First-principles data

At the r²SCAN level, Hf2CoB2 (Cmmm) shows a C_abs/V of a small sphere in water (400–700 nm) of 12 μm²/μm³ and a C_abs/V of a small sphere in water (700–1350 nm) of 8.1 μm²/μm³.

At the r²SCAN level, CeAl4 (I4/mmm) shows a C_abs/V of a small sphere in water (400–700 nm) of 10 μm²/μm³ and a C_abs/V of a small sphere in water (700–1350 nm) of 4.7 μm²/μm³.

According to r²SCAN, Ta4NbRh (Cmmm) (remark: metallic, and in good metals electrons carry most of the heat) has an electronic thermal conductivity from the Wiedemann–Franz law at 300 K of 57 W m⁻¹ K⁻¹, a B/G of 2.44, a longitudinal elastic wave velocity (vl) of 4.79 km/s, a vt of 2.46 km/s, an average elastic wave velocity vm of 2.76 km/s, a ΘD of 319 K and a minimum lattice thermal conductivity κ_min of 0.81 W m⁻¹ K⁻¹.

At the HSE06 level, Ga2SiS (I-42d) shows a computed Eg^dir of 2.30 eV and a computed SOC-corrected band gap of 2.09 eV.

According to r2SCAN+rVV10, CsTlCdCl6 (P312, trigonal) has an energy above the hull (EAH) of 34 meV per atom, a crystal binding energy relative to isolated atoms of 2.81 eV atom⁻¹, a crystal density of 3.61 g/cm³ and a ΔHf (incl. SOC) of -1.424 eV atom⁻¹.

At the r2SCAN+rVV10 level, C19H17NS2 (P-1) shows an electron effective mass at 4° from [110] of 1.3 m₀, a me* (7° from c*) of 8.4 m₀ and an electron effective mass at 13° from [1−10] of 37 m₀.

At the r2SCAN with spin–orbit coupling level, conduction electrons in Sr4Bi2O (I4/mmm, tetragonal) (remark: The undoped crystal's own electrons and holes change the coefficient by 10 μV/K or more up to 10¹⁸ per cm³ at 900 K, and the second set's often at heavier doping and lower temperature too. Those values hang on the gap, and on giving electrons and holes the same relaxation time. r2SCAN usually makes a gap too narrow. HSE06 gives these bands a gap of 0.86 eV) shows a maximum power factor divided by relaxation time at 300 K of 3.3 ×10¹⁰ W/(m K² s), a maximum power factor divided by relaxation time at 600 K of 13 ×10¹⁰ W/(m K² s) and a maximum power factor divided by relaxation time at 900 K of 26 ×10¹⁰ W/(m K² s).

At the r²SCAN level, Na2SrPuF8 (I-4m2, tetragonal) shows an energy above the hull (EAH) of 1 meV per atom, a crystal binding energy relative to isolated atoms of 4.91 eV atom⁻¹, a crystal density of 5.14 g/cm³ and a ΔHf (incl. SOC) of -3.737 eV atom⁻¹.

At the vdW-DF-cx level, Sr3AlO (Pm-3m, cubic) shows a computed bandgap energy of 0.0 eV.

According to HSE06, Li on Hg's site in HgCd2Te3 (Cmc21) has a transition level ε(0/1-) measured from the VBM of 0.04 eV and a transition level ε(0/1-) measured down from the CBM of 1.02 eV.

At the r²SCAN level, Po2S3O (Pn-3m, cubic) shows a DOS within ~0.4 eV of EF of 0.277 states/eV per atom.

According to r2SCAN+U, FeAuF6 (R-3, rhombohedral) has an electron density-of-states effective mass of 7.1 m₀, a Nc at 300 K of 4.7e+20 cm^-3, a splitting between the lowest CB and the next like-spin CB of 0.19 eV, an energy offset to the CBM of the other spin channel of 1.41 eV, a hole eff. mass of 2.2 m₀ and a mh* (DOS) of 3.8 m₀.

At the r²SCAN level, the (10-12) face of PrAgPb (P6_3mc, hexagonal) (outermost layer a half-occupied layer of Ag, subsurface Pb and 2 Pr and, on the other side, outermost layer a half-occupied layer of Ag, subsurface Pb) shows a mean specific surface energy of 0.96 J m-2 and a mean tensile surface stress τ (in-plane average) of 0.7 N/m.

At the r²SCAN level, chalcopyrite copper indium telluride shows a r2SCAN-calculated gap in the absence of spin-orbit effects of 0.48 eV. When it is measured, the band gap is 0.95 eV (chalcopyrite, 298 K).

At the r2SCAN with spin–orbit coupling level, CrMnAlC (P-3m1, trigonal) shows an orbital moment of Cr for c-axis magnetisation of 0.002 μ_B and a mL(Cr) with spins along the a direction of 0.001 μ_B.

According to HSE06, O1-cobalt dioxide (P-3m1, trigonal) has a computed bandgap energy of 2.1 eV.